Computed values

Crystal; Space group; Case; Method; Remark; Result
CsSbCl4; C2/m; -; r²SCAN+rVV10; -; "elastic stiffness C11 26.1 GPa; elastic stiffness C12 8.2 GPa; elastic stiffness C13 11.9 GPa; elastic stiffness C22 37.0 GPa; elastic stiffness C23 9.1 GPa; elastic stiffness C33 28.6 GPa"
Li6Zn3(BO3)4; P-1; -; r²SCAN; -; "me* at 15° from the (010) plane normal 0.51 m₀; conduction-band effective mass normal to that direction 0.63 m₀"
hafnium tantalum nitride (Hf4TaN4); I4/m; compare: mixture; LDA; -; "V0 (LDA) 12.03 Å^3/atom; energy of formation ΔEf (DFT-LDA) -1.837 eV/atom"
1T-Lu2CCl2; P-3m1; -; rVV10; -; atomic volume 20.5 Å^3/atom
Ta-V-W compound Ta2VW5; I4/mmm; -; r²SCAN; -; "mean Ta Bader volume 14.2 Å³; mean V Bader volume 10.6 Å³; mean W Bader volume 17.8 Å³"
silver sulfide (Ag3S2); Fdd2; -; r²SCAN; -; "imaginary part of the interband dielectric function at 3 eV 3.3; imaginary part of the interband dielectric function at 5 eV 6.6"
LaV0.5Cr0.5O3; P21/c; substitutionally disordered alloy; HSE06; -; theoretical electronic band gap 2.75 eV
Ta-Ni-Ga compound Ta4NiGa; P4/mcc; -; r²SCAN; -; "Ta 5d orbital occupancy per atom 4.0; occupied Ta 5d band center relative to the Fermi level -2.21 eV; Ni 3d orbital occupancy per atom 8.7; occupied Ni 3d band center relative to the Fermi level -3.02 eV; Ga 4s orbital occupancy per atom 1.0; occupied Ga 4s band center relative to the Fermi level -7.57 eV"
lead sulphate; Pnma; -; r²SCAN; -; "EFG Vzz (Pb) -2.74 ×10²¹ V/m²; EFG asymmetry (Pb) 0.40; EFG Vzz (S) 1.24 ×10²¹ V/m²; EFG asymmetry (S) 0.88; unsigned quadrupole coupling constant (QCC) of S 2.09 MHz; highest nuclear quadrupole resonance frequency of sulfur 1.17 MHz"
platinum silicide (PtSi2); Pnnm; -; r²SCAN; without LO-TO splitting; highest phonon wavenumber at q = 0 (without LO–TO splitting) 454 1/cm
MgHgZnSSe2; Cc; -; GW (G0W0@r²SCAN); -; theoretical electronic band gap 2.03 eV
potassium cadmium scandium bromide (KCdScBr6); P-31c; -; r²SCAN+rVV10; -; "in-plane (ab) hole effective mass 3.7 m₀; hole eff. mass (c direction) 13 m₀"